| crystal | space group | method | result |
|---|---|---|---|
| La2Mg3Sn4 | Cmce | r2SCAN meta-GGA | mean Bader basin volume (La) 25.4 Å³; mean Bader basin volume (Mg) 7.6 Å³; mean Bader basin volume (Sn) 41.5 Å³ |
| LaCuZn2 | Cmcm | r2SCAN meta-GGA | mean Bader basin volume (La) 22.3 Å³; mean Bader basin volume (Cu) 17.1 Å³; mean Bader basin volume (Zn) 18.2 Å³ |
| InY4N3 | #194 | r2SCAN meta-GGA | mean Bader basin volume (Y) 14.5 Å³; mean Bader basin volume (In) 35.7 Å³; mean Bader basin volume (N) 16.5 Å³ |
| Sr3Sn2VO9 | C2/m | r2SCAN+U | mean Bader basin volume (Sr) 16.2 Å³; mean Bader basin volume (Sn) 9.2 Å³; mean Bader basin volume (V) 6.8 Å³; mean Bader basin volume (O) 13.1 Å³ |
| Ru2NiSr6O12 | #12 | r2SCAN+U | mean Bader basin volume (Sr) 16.4 Å³; mean Bader basin volume (Ni) 8.1 Å³; mean Bader basin volume (Ru) 9.4 Å³; mean Bader basin volume (O) 13.5 Å³ |
| AlMg2 | #63 | r2SCAN meta-GGA | mean Bader basin volume (Mg) 8.3 Å³; mean Bader basin volume (Al) 43.5 Å³ |
| Rh3IrCu | P-1 | r2SCAN meta-GGA | mean Bader basin volume (Rh) 13.9 Å³; mean Bader basin volume (Ir) 15.3 Å³; mean Bader basin volume (Cu) 10.5 Å³ |
| AuPdRh2Ba6 | #146 | r2SCAN meta-GGA | mean Bader basin volume (Ba) 35.1 Å³; mean Bader basin volume (Rh) 43.5 Å³; mean Bader basin volume (Pd) 44.1 Å³; mean Bader basin volume (Au) 47.3 Å³ |
| Al3Sc2 | #43 | r2SCAN meta-GGA | mean Bader basin volume (Sc) 12.7 Å³; mean Bader basin volume (Al) 23.5 Å³ |
| Zr2MnAg | P4/mmm | r2SCAN meta-GGA | mean Bader basin volume (Zr) 17.4 Å³; mean Bader basin volume (Mn) 19.3 Å³; mean Bader basin volume (Ag) 23.3 Å³ |
| beta-In2CdSe4 | #82 | r2SCAN+rVV10 | mean Bader basin volume (Cd) 21.9 Å³; mean Bader basin volume (In) 21.0 Å³; mean Bader basin volume (Se) 34.0 Å³ |
| TiNbB3 | Cmcm | r2SCAN meta-GGA | mean Bader basin volume (Ti) 8.4 Å³; mean Bader basin volume (Nb) 12.9 Å³; mean Bader basin volume (B) 9.1 Å³ |
| NpH2Br | #166 | r2SCAN+rVV10 | mean Bader basin volume (Np) 19.6 Å³; mean Bader basin volume (H) 7.4 Å³; mean Bader basin volume (Br) 33.1 Å³ |
| Ta3B2 | #127 | r2SCAN meta-GGA | mean Bader basin volume (Ta) 13.7 Å³; mean Bader basin volume (B) 10.9 Å³ |
| Bi3La6As2Se | #12 | r2SCAN+rVV10 | mean Bader basin volume (La) 24.2 Å³; mean Bader basin volume (Bi) 44.9 Å³; mean Bader basin volume (As) 37.2 Å³; mean Bader basin volume (Se) 35.6 Å³ |
| ordered CuSiAs1.5P0.5 | #5 | r2SCAN meta-GGA | mean Bader basin volume (Cu) 14.8 Å³; mean Bader basin volume (Si) 13.1 Å³; mean Bader basin volume (As) 25.4 Å³; mean Bader basin volume (P) 24.7 Å³ |
| NiRh5Zn6 | Immm | r2SCAN meta-GGA | mean Bader basin volume (Ni) 12.3 Å³; mean Bader basin volume (Rh) 16.2 Å³; mean Bader basin volume (Zn) 10.6 Å³ |
| Zn4Pt4Ca3 | #71 | r2SCAN meta-GGA | mean Bader basin volume (Ca) 13.0 Å³; mean Bader basin volume (Pt) 27.7 Å³; mean Bader basin volume (Zn) 14.7 Å³ |
| Ga12RhSc3 | #123 | r2SCAN meta-GGA | mean Bader basin volume (Sc) 11.3 Å³; mean Bader basin volume (Rh) 18.0 Å³; mean Bader basin volume (Ga) 17.5 Å³ |
| C24H32N6NiO12 | P-1 | r2SCAN+rVV10 | mean Bader basin volume (N) 12.8 Å³; mean Bader basin volume (H) 5.0 Å³; mean Bader basin volume (Ni) 8.9 Å³; mean Bader basin volume (C) 7.9 Å³; mean Bader basin volume (O) 16.6 Å³ |
| Al2Fe3Cr | #65 | r2SCAN meta-GGA | mean Bader basin volume (Cr) 10.9 Å³; mean Bader basin volume (Fe) 15.8 Å³; mean Bader basin volume (Al) 7.2 Å³ |
| PtSiS | P213 | r2SCAN meta-GGA | mean Bader basin volume (Pt) 21.5 Å³; mean Bader basin volume (Si) 9.1 Å³; mean Bader basin volume (S) 18.4 Å³ |
| Ru2FeTa | #225 | r2SCAN meta-GGA | mean Bader basin volume (Ta) 12.8 Å³; mean Bader basin volume (Fe) 10.8 Å³; mean Bader basin volume (Ru) 17.3 Å³ |
| NbBa2SbO6 | #59 | r2SCAN meta-GGA | mean Bader basin volume (Ba) 24.4 Å³; mean Bader basin volume (Nb) 9.2 Å³; mean Bader basin volume (Sb) 17.0 Å³; mean Bader basin volume (O) 14.5 Å³ |